We ran r²SCAN on Ga₂LaZn₄ (space group #65) (remark: metallic, and in good metals electrons carry most of the heat) and found that its bulk over shear modulus is 1.88, its longitudinal sound speed is 4.40 km/s, its transverse sound speed is 2.45 km/s, its mean sound speed is 2.73 km/s, its Debye temperature is 310 K and its minimum lattice thermal conductivity is 0.75 W/(m K).
We ran r²SCAN+rVV10 on cesium copper tribromide (CsCuBr₃) (space group #20) and found that its bulk over shear modulus is 1.53, its longitudinal sound speed is 2.63 km/s, its transverse sound speed is 1.55 km/s, its mean sound speed is 1.72 km/s, its Debye temperature is 165 K and its minimum lattice thermal conductivity is 0.33 W/(m K).
We ran r²SCAN+rVV10 on Li2Ba4Cd3P6 (space group Cmcm) and found that its bulk over shear modulus is 1.41, its longitudinal sound speed is 4.53 km/s, its transverse sound speed is 2.74 km/s, its mean sound speed is 3.02 km/s, its Debye temperature is 309 K and its minimum lattice thermal conductivity is 0.65 W/(m K).
We ran r²SCAN on IrNi₂Sn₄ (space group #12) (remark: metallic, and in good metals electrons carry most of the heat) and found that its bulk over shear modulus is 2.35, its longitudinal sound speed is 4.41 km/s, its transverse sound speed is 2.30 km/s, its mean sound speed is 2.57 km/s, its Debye temperature is 289 K and its minimum lattice thermal conductivity is 0.71 W/(m K).
When Al₂MgRh₂ (space group #127) is calculated with r²SCAN (remark: metallic, and in good metals electrons carry most of the heat), the bulk over shear modulus is 2.51, the longitudinal sound speed is 6.07 km/s, the transverse sound speed is 3.09 km/s, the mean sound speed is 3.47 km/s, the Debye temperature is 421 K and the minimum lattice thermal conductivity is 1.1 W/(m K).
When GeLa₈Sb₃Te₄ (space group #166) is calculated with r²SCAN+rVV10 (remark: metallic, and in good metals electrons carry most of the heat), the bulk over shear modulus is 1.80, the longitudinal sound speed is 4.02 km/s, the transverse sound speed is 2.27 km/s, the mean sound speed is 2.53 km/s, the Debye temperature is 232 K and the minimum lattice thermal conductivity is 0.45 W/(m K).
We ran r²SCAN on O₄Sr₅ (space group #87) and found that its bulk over shear modulus is 1.52, its longitudinal sound speed is 5.25 km/s, its transverse sound speed is 3.11 km/s, its mean sound speed is 3.44 km/s, its Debye temperature is 377 K and its minimum lattice thermal conductivity is 0.86 W/(m K).
We ran r²SCAN on CuPd₂Ta (space group #59) (remark: metallic, and in good metals electrons carry most of the heat) and found that its bulk over shear modulus is 2.93, its longitudinal sound speed is 4.90 km/s, its transverse sound speed is 2.38 km/s, its mean sound speed is 2.67 km/s, its Debye temperature is 326 K and its minimum lattice thermal conductivity is 0.90 W/(m K).
We ran r²SCAN+rVV10 on C₁₁H₁₁CuNO₇ (space group #2) and found that its bulk over shear modulus is 2.25, its longitudinal sound speed is 4.29 km/s, its transverse sound speed is 2.26 km/s, its mean sound speed is 2.53 km/s, its Debye temperature is 360 K and its minimum lattice thermal conductivity is 1.1 W/(m K).
When ClLaO₇Pb₆ (space group #12) is calculated with r²SCAN+rVV10, the bulk over shear modulus is 2.15, the longitudinal sound speed is 2.43 km/s, the transverse sound speed is 1.30 km/s, the mean sound speed is 1.45 km/s, the Debye temperature is 158 K and the minimum lattice thermal conductivity is 0.37 W/(m K).
When ordered AlSb₀.₅As₀.₅ (space group #115) is calculated with r²SCAN+rVV10, the bulk over shear modulus is 1.76, the longitudinal sound speed is 5.36 km/s, the transverse sound speed is 3.05 km/s, the mean sound speed is 3.39 km/s, the Debye temperature is 342 K and the minimum lattice thermal conductivity is 0.73 W/(m K).
We ran r²SCAN+rVV10 on NiSbSr (space group #194) (remark: metallic, and in good metals electrons carry most of the heat) and found that its bulk over shear modulus is 2.03, its longitudinal sound speed is 4.22 km/s, its transverse sound speed is 2.30 km/s, its mean sound speed is 2.56 km/s, its Debye temperature is 261 K and its minimum lattice thermal conductivity is 0.57 W/(m K).